[r2SCAN+rVV10 with HSE06 band edges] SrCa2Se3 (space group P-3m1), F on Se's site, site 2d at 1/3 2/3 0.82, in the growth that favours it most: formation energy with Fermi level at valence band top (charge +1) = -1.60 eV, formation energy with Fermi level at valence band top (charge 0) = 1.32 eV
[r2SCAN+rVV10 with HSE06 band edges] MgCd3Te4 (space group Amm2, orthorhombic), aluminum dopant on a magnesium site, optimal growth conditions for forming the defect: formation energy with Fermi level at valence band top (charge +1) = -1.00 eV, formation energy with Fermi level at valence band top (charge 0) = 0.89 eV, formation energy with Fermi level at valence band top (charge -1) = 3.46 eV
[r2SCAN+rVV10 with HSE06 band edges] CsDyS4 (space group P4/nbm, tetragonal), fluorine dopant on a sulfur site, optimal growth conditions for forming the defect: formation energy with Fermi level at valence band top (charge -1) = 1.73 eV
[r2SCAN with HSE06 band edges] RbPt2S3 (space group R-3m, rhombohedral), phosphorus dopant on a sulfur site, optimal growth conditions for forming the defect: formation energy with Fermi level at valence band top (charge +1) = 0.44 eV, formation energy with Fermi level at valence band top (charge 0) = 1.18 eV, formation energy with Fermi level at valence band top (charge -1) = 2.50 eV
[r2SCAN with HSE06 band edges] Ca5Ga6O14 (space group Cmc21, orthorhombic), chlorine dopant on an oxygen site, Wyckoff site 8b, x = 0.16, y = 0.15, z = 0.91, growth conditions minimizing the defect formation energy: formation energy with Fermi level at valence band top (charge +1) = -2.25 eV, formation energy with Fermi level at valence band top (charge -1) = 6.63 eV
[r2SCAN with HSE06 band edges] CaHfTi2O7 (space group P-1, triclinic), promethium dopant on a calcium site, 2i site, fractional coordinates 0.25, 0.5, 0.5, growth regime where this defect forms most readily (remark: further charges may be stable): formation energy with Fermi level at valence band top (charge +1) = -4.01 eV
[r2SCAN with HSE06 band edges] PbTi2O6 (space group C2/m, monoclinic), lead monovacancy, in equilibrium with the competing phases the host would decompose into (remark: further charges may be stable): formation energy with Fermi level at valence band top (charge +4) = -1.35 eV, formation energy with Fermi level at valence band top (charge +3) = -0.27 eV, formation energy with Fermi level at valence band top (charge +2) = 1.10 eV, formation energy with Fermi level at valence band top (charge +1) = 2.28 eV, formation energy with Fermi level at valence band top (charge 0) = 3.55 eV, formation energy with Fermi level at valence band top (charge -1) = 5.60 eV
[r2SCAN+rVV10 with HSE06 band edges] Ag2SnTeS2 (space group Imm2, orthorhombic), tellurium monovacancy, optimal growth conditions for forming the defect: formation energy with Fermi level at valence band top (charge 0) = 1.20 eV, formation energy with Fermi level at valence band top (charge -1) = 1.96 eV, formation energy with Fermi level at valence band top (charge -2) = 3.27 eV
[r2SCAN+rVV10 with HSE06 band edges] HgCd3Cl8 (space group R-3m), S on Cl's site, site 18h at 0.16 0.84 0.58, in equilibrium with the phases into which the crystal would decompose: formation energy with Fermi level at valence band top (charge +3) = -0.69 eV, formation energy with Fermi level at valence band top (charge +2) = 0.28 eV, formation energy with Fermi level at valence band top (charge +1) = 0.62 eV, formation energy with Fermi level at valence band top (charge 0) = 1.83 eV, formation energy with Fermi level at valence band top (charge -1) = 3.40 eV
[r2SCAN with HSE06 band edges] rhodium(III) fluoride (RhF3) (space group R-3c, rhombohedral), sulfur dopant on a fluorine site, optimal growth conditions for forming the defect: formation energy with Fermi level at valence band top (charge 0) = 1.23 eV, formation energy with Fermi level at valence band top (charge -1) = 4.08 eV
[r2SCAN with HSE06 band edges] CdSiAsP (space group Cc, monoclinic), oxygen dopant on a phosphorus site, optimal growth conditions for forming the defect: formation energy with Fermi level at valence band top (charge +1) = 1.31 eV, formation energy with Fermi level at valence band top (charge 0) = 2.75 eV, formation energy with Fermi level at valence band top (charge -1) = 3.71 eV
[r2SCAN+rVV10 with HSE06 band edges] Mg3CdTe4 (space group P-4m2, tetragonal), antisite magnesium on the cadmium sublattice, optimal growth conditions for forming the defect: formation energy with Fermi level at valence band top (charge +2) = 0.70 eV, formation energy with Fermi level at valence band top (charge 0) = -0.03 eV